Formula & Space group & Method & Bulk modulus [GPa] \\
\hline
CoSc(BO3)2 & R-3 & r2SCAN & 205 \\